Simulation summary

- FeCo6Ge (P-6m2): r2SCAN energy above hull 158 meV/atom, cohesive energy 4.56 eV/atom, states at Fermi level 1.02 per eV per atom, unenhanced Sommerfeld coefficient 19.28 mJ/(mol K²), density 8.97 g/cm³
- ZrPd6Al5 (Cmmm, no. 65): r2SCAN energy above hull 69 meV/atom, cohesive energy 4.85 eV/atom, states at Fermi level 0.35 per eV per atom, unenhanced Sommerfeld coefficient 9.8 mJ/(mol K²), density 7.95 g/cm³
- Ce2Ni12As7 (P-6, no. 174): r2SCAN energy above hull 10 meV/atom, cohesive energy 4.54 eV/atom, states at Fermi level 0.60 per eV per atom, unenhanced Sommerfeld coefficient 29.8 mJ/(mol K²), density 8.58 g/cm³
- Ca2AlTiO6 (P2_1/c, no. 14): r2SCAN energy above hull 78 meV/atom, cohesive energy 6.09 eV/atom, states at Fermi level 0.40 per eV per atom, unenhanced Sommerfeld coefficient 9.3 mJ/(mol K²), density 3.88 g/cm³
- LaMg4Ga2 (P4_2/mnm, no. 136): r2SCAN energy above hull 37 meV/atom, cohesive energy 2.69 eV/atom, states at Fermi level 0.53 per eV per atom, unenhanced Sommerfeld coefficient 8.75 mJ/(mol K²), density 3.91 g/cm³
- MnPt5 (P-62m, no. 189): r2SCAN energy above hull 101 meV/atom, cohesive energy 5.53 eV/atom, states at Fermi level 1.36 per eV per atom, unenhanced Sommerfeld coefficient 19.32 mJ/(mol K²), density 18.74 g/cm³, formation energy with spin-orbit coupling -0.245 eV/atom
- Sm2Ru3Sn5 (I-43m, no. 217): r2SCAN energy above hull 7 meV/atom, states at Fermi level 0.79 per eV per atom, unenhanced Sommerfeld coefficient 18.6 mJ/(mol K²), density 9.27 g/cm³, net moment without 4f moments 0.38 μB per formula unit, formation energy with spin-orbit coupling -0.487 eV/atom
- Ba2CaLa (P4mm, no. 99): r2SCAN energy above hull 82 meV/atom, cohesive energy 2.44 eV/atom, states at Fermi level 0.40 per eV per atom, unenhanced Sommerfeld coefficient 3.80 mJ/(mol K²), density 3.56 g/cm³
- TiRh3Zn2 (P4/mmm, no. 123): r2SCAN energy above hull 41 meV/atom, cohesive energy 4.69 eV/atom, states at Fermi level 0.34 per eV per atom, unenhanced Sommerfeld coefficient 4.74 mJ/(mol K²), density 9.82 g/cm³
- Y7Ga3N2 (Cmmm, no. 65): r2SCAN energy above hull 77 meV/atom, cohesive energy 4.90 eV/atom, states at Fermi level 0.35 per eV per atom, unenhanced Sommerfeld coefficient 9.7 mJ/(mol K²), density 5.44 g/cm³
- CaAg2PuS4 (I-4m2, no. 119): r2SCAN energy above hull 33 meV/atom, cohesive energy 4.18 eV/atom, states at Fermi level 0.42 per eV per atom, unenhanced Sommerfeld coefficient 7.92 mJ/(mol K²), density 5.99 g/cm³, formation energy with spin-orbit coupling -1.320 eV/atom
- Ti6FeGe2 (P-62m, no. 189): r2SCAN energy above hull 47 meV/atom, cohesive energy 4.95 eV/atom, states at Fermi level 0.77 per eV per atom, unenhanced Sommerfeld coefficient 16.29 mJ/(mol K²), density 5.77 g/cm³